Q: What does GGA-PBEsol give for tetragonal NiZn₂Si in I4/mmm, no. 139?
A: The cell volume is 99.67 Å³ and the number of atoms in the cell is 8.

Q: What does r²SCAN give for B20 RuSi?
A: The cell volume V (Z = 4) is 104.1 Å³.

Q: What does GGA-PBEsol give for GeSi3 in R3m?
A: The unit cell volume (hexagonal axes, 12 atoms) is 247.7 Å³.

Task: estimate the r²SCAN result for tetragonal V₅Mn₄Cu in P4/mmm, no. 123.
Answer: unit-cell volume (10 atoms) 118.5 Å³

Q: What does rev-vdW-DF2 give for GeBi3SbSe7 in P3m1?
A: The unit-cell volume (12 atoms) is 336.7 Å³.

Q: What does GGA-PBEsol give for cubic Co in Fm3̄m, no. 225?
A: The unit cell volume (4 atoms) is 41.42 Å³ and the volume per atom is 10.35 Å³.

Task: estimate the HSE06+D3 result for monoclinic In₂Te₂S₃ in C2/m, no. 12.
Answer: volume of the unit cell 408.7 Å³ and number of atoms in the cell 14

Task: estimate the r2SCAN+SOC result for tetragonal ZrVSn in I4/mmm, no. 139.
Answer: unit cell volume (Z = 4) 234.9 Å³

Q: What does DFT-LDA give for tetragonal CdSnTe₂ in P4mm, no. 99?
A: The unit cell volume (Z = 1) is 116.0 Å³.

Task: estimate the DFT-LDA result for monoclinic CdMg₃S₂Te₂ in Pm, no. 6.
Answer: unit cell volume 218.5 Å³ and number of atoms in the cell 8

Task: estimate the PET-OMat-S (machine-learned potential) result for orthorhombic ordered Sn₀.₂₅Si₀.₇₅ in Pmmn, no. 59.
Answer: unit cell volume (8 atoms) 190.3 Å³

Task: estimate the r2SCAN+rVV10 result for monoclinic LiMn₂Zn₂P₃ in Cm, no. 8.
Answer: unit cell volume 270.6 Å³ and number of formula units Z 2